{"compound": "rhombohedral AuO6Sr4", "space_group": "No. 167", "method": "DFT-r2SCAN", "volume of the conventional unit cell (hexagonal axes, 66 atoms) [Å³]": 1006}
{"compound": "poitevinite (CuSO4·H2O)", "method": "DFT-r2SCAN", "cell volume (Z = 2) [Å³]": 177.3, "volume per atom [Å³]": 9.850}